First-principles data

r²SCAN with spin–orbit coupling gives free carriers (electrons) in Ba₂SiS₄ in P2₁/m a Seebeck coefficient S at T = 600 K and doping concentration 1e+18 cm⁻³ of -664 uV/K, a Seebeck coefficient S at T = 600 K and doping concentration 1e+19 cm⁻³ of -466 uV/K, a Seebeck coefficient S at T = 600 K and doping concentration 1e+20 cm⁻³ of -273 uV/K and a Seebeck coefficient S at T = 600 K and doping concentration 1e+21 cm⁻³ of -103 uV/K.

HSE predicts that Fe₃MoO₆ in Ia-3 (remark: the magnetic order is undecided) has a largest atomic magnetic moment of 3.98 μ_B and a magnetic polarization J of 0.22 T.

r²SCAN with spin–orbit coupling gives Y₂Cu₂O₂SeS in P4mm a spin splitting of the valence band of 0.00 meV and a conduction-band spin splitting Δ_c of 0.00 meV.

r²SCAN predicts that Ti₃Fe₂Ag in P4/mmm has a bulk elastic modulus of 122 GPa.

rVV10 predicts that Zr5SSe9 in P3m1 has a bulk elastic modulus of 36 GPa.

HSE predicts that the carbon–magnesium complex (C_{O}–Mg_{In}) in bixbyite In₂O₃ (remark: C_O–Mg_In(+3) has rearranged away from the named sites) has a binding energy E_b (isolated defects minus complex) for E_F at the CBM of 1.53 eV and a binding energy E_b (isolated defects minus complex) for neutral defects of 3.38 eV.

r²SCAN50 gives C₁₀H₁₀Ru in Pnma (+4.5% shear strain between [100] and [001]) a calculated E_g (direct) of 8.433 eV.

r²SCAN predicts that K2LiTaO4 in I-4 has an electron band mass of 0.59 mₑ.

HSE predicts that a silicon self-interstitial in CaSiO₃-walstromite has a (+4/+2) defect level above the top of the valence band of 2.86 eV, a (+4/+2) defect level below the bottom of the conduction band of 3.74 eV, a (+2/0) defect level above the top of the valence band of 4.66 eV, a (+2/0) defect level below the bottom of the conduction band of 1.94 eV, a (0/-1) defect level above the top of the valence band of 4.84 eV and a (0/-1) defect level below the bottom of the conduction band of 1.76 eV.

r²SCAN+rVV10 predicts that ordered Cs₀.₅K₀.₅Po₂ in P4/mmm has a density of states at the Fermi level with spin-orbit coupling of 0.39 per eV per atom.

TASK gives ordered Sc₀.₂₅Al₀.₇₅N in Amm2 (+1% biaxial strain in the (010) plane) a calculated band gap of 3.96 eV.

r²SCAN predicts that Li₃La₃PbSn₂ in P-62m has a ΔE_f of -0.76 eV per atom.

r²SCAN with HSE06 band edges predicts that substitutional erbium on the strontium site in SrTaF₇ in P2₁/m (remark: further charges may be stable; 4f levels left out) has a (+1/0) defect level above the top of the valence band of 6.01 eV and a (+1/0) defect level below the bottom of the conduction band of 1.83 eV.

LAK predicts that ordered Sn₀.₂Ge₀.₈S in Immm (remark: doubtful: it includes the strain energy of another functional's geometry) has a ΔE_f of -0.11 eV per atom.

GGA-PBEsol gives MnFe₃ in Pm-3m (remark: doubtful) a wavenumber of the lowest-lying optical phonon at the Brillouin zone centre (negative if imaginary) of 155.8 cm-1.

HSE predicts that Rb₆Te₂O₉ in C2/c has a high-frequency relative permittivity of 2.57, a refr. index of 1.60, a birefringence δ of 0.022, a normal-incidence reflectivity from ε_∞ of 0.054 and a clamped-ion polarisability of 29.0 Å³ per formula unit.

r²SCAN predicts that TaNi₄Al₃ in R-3m has a lightness (L*) of 74, a CIELAB red-green coordinate a* of 0.00, a CIE b* of 0.00 and a C* of 0.00.

r²SCAN+rVV10 gives SrYAgSe₃ in P2₁/m a per-axis rms displacement of Ag atoms from equilibrium at 298 K of 0.130 Å, a per-axis rms displacement of Sr atoms from equilibrium at 298 K of 0.107 Å, a per-axis rms displacement of Y atoms from equilibrium at 298 K of 0.090 Å and a per-axis rms displacement of Se atoms from equilibrium at 298 K of 0.098 Å.

HSE06, on the structure from r²SCAN+U, of the electrons alone, at long wavelengths gives zinc-blende CoO a n_HSE06 of 2.111 and a HSE06-calculated refractive-index anisotropy Δn of 0.000. In experiments on CoO (B1, Fm-3m), the refractive index is 2.33 (at 589 nm).

r²SCAN predicts that Ni₁₉Ge₁₂ in C2 has an average phonon frequency of the Ni atoms of 185 cm-1 and an average phonon frequency of the Ge atoms of 173 cm-1.

GGA-PBEsol gives CsTl₂NbSe₄ in I-42m a wavenumber of the lowest-lying optical phonon at the Brillouin zone centre (negative if imaginary) of 21.85 cm-1, a direction-averaged optical dielectric constant of 6.747, a directionally averaged long-wavelength refractive index of 2.598 and a linear birefringence (e-ray index minus o-ray index) of -0.447.

r²SCAN predicts that NaCu6InO8 in Pm-3 has a ΔE_f of -0.99 eV per atom.

GGA-PBEsol predicts that VCrNi₁₀ in C2/m has a density of 9.054 g/cm^3, a nearest-neighbor distance averaged over all atoms of 2.434 Å, an a-axis lattice constant of 6.960 Å, a lattice parameter b of 7.001 Å, a cell length c of 5.477 Å and an interaxial angle β in the conventional cell of 108.5 degrees.

r²SCAN gives Ta₃Sb₂S₆ in P6₃/mcm a density of states at the Fermi level with spin-orbit coupling of 0.30 per eV per atom.